r2SCAN+U gives K₂TlNiF₆ (#148) an energy above the ground-state hull of 83 meV per atom, a D_calc of 4.75 g cm⁻³ and a ΔHf (incl. SOC) of -2.472 eV atom⁻¹.
r2SCAN+rVV10 gives ZnMoTeO₆ (#18) an energy above the ground-state hull of 13 meV per atom, an energy of cohesion of 4.74 eV atom⁻¹, a D_calc of 5.52 g cm⁻³ and a ΔHf (incl. SOC) of -1.706 eV atom⁻¹. In the lab, it shows a density of 5.412 g/cm³ (orthorhombic, from X-ray cell).
DFT-r2SCAN predicts that ordered BeTe₀.₆Se₀.₄ (#119) has an energy above the ground-state hull of 34 meV per atom, an energy of cohesion of 3.71 eV atom⁻¹, a D_calc of 4.77 g cm⁻³ and a ΔHf (incl. SOC) of -0.613 eV atom⁻¹.
DFT-r2SCAN gives K2TlCd2F7 (I4/mmm) an energy above the ground-state hull of 26 meV per atom, an energy of cohesion of 3.55 eV atom⁻¹, a D_calc of 5.00 g cm⁻³ and a ΔHf (incl. SOC) of -2.525 eV atom⁻¹.